First-principles data

Calculations on monoclinic Ti8C2N3 (space group C2/m) with r²SCAN, from the Fermi surface yield a mean plasma frequency of 2.87 eV.
Calculations on Mg6Al7 (space group R-3m) with r²SCAN, from the Fermi surface yield a mean plasma frequency of 6.50 eV.
Calculations on C15 UIr2 with r²SCAN, from the Fermi surface yield a mean plasma frequency of 3.47 eV.
Calculations on AuHg2 (space group I4/mcm) with r²SCAN, from the Fermi surface yield a mean plasma frequency of 6.18 eV.